Calculations on monoclinic As2Te2Se in C2/m, #12 with r²SCAN+D4 yield a theoretical density of 5.73 g cm⁻³ and a decomposition energy (negative if stable) of -4 meV per atom.
With r2SCAN meta-GGA, we obtain for tetragonal RhGa3 in P4_2/mnm, #136 a theoretical density of 7.50 g cm⁻³.
With r2SCAN meta-GGA, we obtain for orthorhombic ordered AlP0.2As0.8 in Imm2, #44 a theoretical density of 3.453 g cm⁻³, an average distance from each atom to its closest neighbor of 2.425 Å, a cell length a of 3.987 Å, a length of lattice vector b of 19.93 Å, a c-axis length of 5.635 Å and a ⟨dNN⟩ (Al site, 4-fold coordination) of 2.441 Å.
Calculations on orthorhombic Mn3SiBi2 in Amm2, #38 with r²SCAN+rVV10 yield a theoretical density of 9.21 g cm⁻³, a decomposition energy (negative if stable) of 109 meV per atom, a cohesive energy of 3.48 eV/atom and a density of states at the Fermi energy of 0.53 per eV per atom.
Calculations on monoclinic Sr5PtC2S2 in Cm, #8 with r2SCAN meta-GGA yield a theoretical density of 4.23 g cm⁻³, a decomposition energy (negative if stable) of 79 meV per atom, a cohesive energy of 4.75 eV/atom and a density of states at the Fermi energy of 0.19 per eV per atom.
Calculations on orthorhombic CrIn2SbO8 in Cmmm, #65 with r2SCAN meta-GGA yield a theoretical density of 6.309 g cm⁻³, an average distance from each atom to its closest neighbor of 1.926 Å, a cell length a of 6.587 Å, a length of lattice vector b of 6.791 Å, a c-axis length of 6.253 Å and a ⟨dNN⟩ (Cr site, 6-fold coordination) of 1.891 Å.
Calculations on monoclinic Sc5SiTe5 in C2/m, #12 with r²SCAN+rVV10 yield a theoretical density of 5.14 g cm⁻³, a decomposition energy (negative if stable) of 33 meV per atom, a cohesive energy of 4.80 eV/atom and a density of states at the Fermi energy of 0.27 per eV per atom.
Calculations on Nd3Cu4Sn2Ge2 in Immm with r2SCAN meta-GGA yield a theoretical density of 8.00 g cm⁻³, a decomposition energy (negative if stable) of -22 meV per atom and a density of states at the Fermi energy of 0.20 per eV per atom.